DFT results

r2SCAN meta-GGA predicts that Zr2FePdCu2In2 in P-4m2 has a plasma frequency of 3.19 eV, a rms Fermi velocity of 3.69 ×10⁵ m/s, a resistivity times mean free path of 18.6 ×10⁻¹⁶ Ω m², a lowest plasma frequency of 3.16 eV, a highest plasma frequency of 3.21 eV and a resistivity times mean free path along best axis of 18.5 ×10⁻¹⁶ Ω m². r2SCAN meta-GGA predicts that LaFeCoSi2 in I-4m2 has a plasma frequency of 2.46 eV, a rms Fermi velocity of 2.35 ×10⁵ m/s, a resistivity times mean free path of 20.3 ×10⁻¹⁶ Ω m², a lowest plasma frequency of 2.29 eV, a highest plasma frequency of 2.54 eV and a resistivity times mean free path along best axis of 19.0 ×10⁻¹⁶ Ω m². r2SCAN meta-GGA predicts that Y3CoNi8 in R-3m, No. 166 has a plasma frequency of 2.65 eV, a rms Fermi velocity of 2.05 ×10⁵ m/s, a resistivity times mean free path of 16.8 ×10⁻¹⁶ Ω m², a lowest plasma frequency of 2.27 eV, a highest plasma frequency of 2.82 eV and a resistivity times mean free path along best axis of 14.9 ×10⁻¹⁶ Ω m². r2SCAN meta-GGA gives Y3CrB7 in Cmcm, No. 63 a plasma frequency of 1.95 eV, a rms Fermi velocity of 3.18 ×10⁵ m/s, a resistivity times mean free path of 44.3 ×10⁻¹⁶ Ω m², a lowest plasma frequency of 0.78 eV, a highest plasma frequency of 3.04 eV and a resistivity times mean free path along best axis of 19.4 ×10⁻¹⁶ Ω m². r2SCAN meta-GGA gives CaMgIn in I4/mmm, No. 139 a plasma frequency of 4.23 eV, a rms Fermi velocity of 5.81 ×10⁵ m/s, a resistivity times mean free path of 17.2 ×10⁻¹⁶ Ω m², a lowest plasma frequency of 3.59 eV, a highest plasma frequency of 4.51 eV and a resistivity times mean free path along best axis of 15.6 ×10⁻¹⁶ Ω m². r2SCAN meta-GGA predicts that Ca3Pd4In4 in Immm, No. 71 has a plasma frequency of 4.38 eV, a rms Fermi velocity of 6.25 ×10⁵ m/s, a resistivity times mean free path of 17.0 ×10⁻¹⁶ Ω m², a lowest plasma frequency of 3.98 eV, a highest plasma frequency of 4.81 eV and a resistivity times mean free path along best axis of 14.0 ×10⁻¹⁶ Ω m². r2SCAN meta-GGA predicts that BaMg4Pd in Pmma, No. 51 has a plasma frequency of 4.04 eV, a rms Fermi velocity of 5.53 ×10⁵ m/s, a resistivity times mean free path of 17.9 ×10⁻¹⁶ Ω m², a lowest plasma frequency of 2.95 eV, a highest plasma frequency of 4.49 eV and a resistivity times mean free path along best axis of 15.0 ×10⁻¹⁶ Ω m². r2SCAN meta-GGA predicts that Ir5B4 in P63/mmc has a plasma frequency of 4.77 eV, a rms Fermi velocity of 5.41 ×10⁵ m/s, a resistivity times mean free path of 12.5 ×10⁻¹⁶ Ω m², a lowest plasma frequency of 4.61 eV, a highest plasma frequency of 5.08 eV and a resistivity times mean free path along best axis of 10.5 ×10⁻¹⁶ Ω m². r2SCAN meta-GGA gives Y3Pd3Ga in C2/m, No. 12 a plasma frequency of 3.08 eV, a rms Fermi velocity of 3.44 ×10⁵ m/s, a resistivity times mean free path of 19.5 ×10⁻¹⁶ Ω m², a lowest plasma frequency of 2.05 eV, a highest plasma frequency of 3.83 eV and a resistivity times mean free path along best axis of 12.4 ×10⁻¹⁶ Ω m². r2SCAN meta-GGA gives NaEuS2 in R-3m, No. 166 a plasma frequency of 1.44 eV, a rms Fermi velocity of 1.64 ×10⁵ m/s, a resistivity times mean free path of 46.4 ×10⁻¹⁶ Ω m², a lowest plasma frequency of 0.74 eV, a highest plasma frequency of 1.69 eV and a resistivity times mean free path along best axis of 37.1 ×10⁻¹⁶ Ω m². r2SCAN meta-GGA gives Cu15Si4-type Li15Ge4 a plasma frequency of 1.65 eV, a rms Fermi velocity of 2.18 ×10⁵ m/s and a resistivity times mean free path of 44.7 ×10⁻¹⁶ Ω m². r2SCAN meta-GGA gives Sc3NiAl5 in P-62m, No. 189 a plasma frequency of 3.22 eV, a rms Fermi velocity of 4.77 ×10⁵ m/s, a resistivity times mean free path of 23.3 ×10⁻¹⁶ Ω m², a lowest plasma frequency of 2.93 eV, a highest plasma frequency of 3.36 eV and a resistivity times mean free path along best axis of 22.2 ×10⁻¹⁶ Ω m². r2SCAN meta-GGA predicts that FeNi6Pd in P4/mmm, No. 123 has a plasma frequency of 6.01 eV, a rms Fermi velocity of 4.43 ×10⁵ m/s, a resistivity times mean free path of 8.12 ×10⁻¹⁶ Ω m², a lowest plasma frequency of 5.74 eV, a highest plasma frequency of 6.14 eV and a resistivity times mean free path along best axis of 7.60 ×10⁻¹⁶ Ω m². r2SCAN meta-GGA predicts that Ca2Ag3Al in Fmmm, No. 69 has a plasma frequency of 4.62 eV, a rms Fermi velocity of 5.16 ×10⁵ m/s, a resistivity times mean free path of 14.9 ×10⁻¹⁶ Ω m², a lowest plasma frequency of 4.36 eV, a highest plasma frequency of 4.79 eV and a resistivity times mean free path along best axis of 13.6 ×10⁻¹⁶ Ω m². r2SCAN meta-GGA predicts that SrCoRhGe2 in I-4m2, No. 119 has a plasma frequency of 3.24 eV, a rms Fermi velocity of 5.14 ×10⁵ m/s, a resistivity times mean free path of 25.4 ×10⁻¹⁶ Ω m², a lowest plasma frequency of 2.83 eV, a highest plasma frequency of 3.92 eV and a resistivity times mean free path along best axis of 20.1 ×10⁻¹⁶ Ω m². r2SCAN meta-GGA predicts that Mg3RhPd in Cmcm, No. 63 has a plasma frequency of 4.99 eV, a rms Fermi velocity of 7.99 ×10⁵ m/s, a resistivity times mean free path of 17.2 ×10⁻¹⁶ Ω m², a lowest plasma frequency of 4.78 eV, a highest plasma frequency of 5.27 eV and a resistivity times mean free path along best axis of 16.9 ×10⁻¹⁶ Ω m².